Calculated properties

Ca₂Fe₂O₄BrCl (Cm, #8) by r²SCAN (remark: another spin order may be lower) => net magnetisation 10.00 μB per formula unit
CaFe₄P₂ (P4₂/mnm, #136) by r²SCAN => net magnetisation 10.58 μB per formula unit
Sr₂CdFeO₄ (I4/mmm, #139) by BLYP (remark: another spin order may be lower) => net magnetisation 2.93 μB per formula unit
LaNi₄As₂ (P4₂/mnm, #136) by GGA-PBE => net magnetisation 0.00 μB per formula unit
NpBr3 (P63/m) by N12 (remark: other calculations of this phase find no net moment) => net magnetisation 4.0 μB per formula unit
RhVS₄ (C2/m, #12) by r2SCAN+rVV10 => net magnetisation 0.00 μB per formula unit
diboron trioxide (P6₁, #169) by r²SCAN => net magnetisation 0.00 μB per formula unit
dirubidium telluride (P3̄m1, #164) by r2SCAN+rVV10 => net magnetisation 0.00 μB per formula unit
Eu2Au4AgSn3 (P-4m2) by PBEsol+SOC (remark: another spin order may be lower) => net magnetisation 13.69 μB per formula unit
NdAl₂Ge₂ (P3̄m1, #164) by GGA-PBEsol (remark: other calculations of this phase find no net moment) => net magnetisation 3.62 μB per formula unit
Ba₃Tm₂O₆ (I4/mmm, #139) by r²SCAN (remark: 4f moments left out) => net magnetisation 0.00 μB per formula unit
Li₄Cu₄P₃ (P3̄m1, #164) by r²SCAN => net magnetisation 0.00 μB per formula unit
Sr₃EuSi₈ (R32, #155) by r²SCAN (remark: another spin order may be lower) => net magnetisation 6.93 μB per formula unit
C₉H₁₀CoO₉ (P1̄, #2) by r2SCAN+U+rVV10 => net magnetisation 0.00 μB per formula unit
Cr₂Pd₉Bi (P4/mmm, #123) by r²SCAN => net magnetisation 0.00 μB per formula unit
Tl₂Bi₂TeSe₃ (R3m, #160) by r²SCAN => net magnetisation 0.00 μB per formula unit